Simulation summary

With r2SCAN, we obtain for U₂Ir₂Sn (P4/mbm) a ΔE_hull of 21 meV/atom, an atomization energy per atom of 6.34 eV per atom, a Fermi-level density of states of 1.35 per eV per atom, a Sommerfeld constant without mass enhancement of 15.85 mJ/(mol K²), a mass density of 15.36 g/cm³ and a heat of formation with spin-orbit effects included of -0.681 eV per atom. Calculations on Cs₂LiEuI₆ (Fm-3m) with r²SCAN+rVV10 yield a ΔE_hull of 13 meV/atom, an atomization energy per atom of 3.00 eV per atom, a Fermi-level density of states of 0.66 per eV per atom, a Sommerfeld constant without mass enhancement of 15.5 mJ/(mol K²), a mass density of 4.61 g/cm³ and a heat of formation with spin-orbit effects included of -1.562 eV per atom.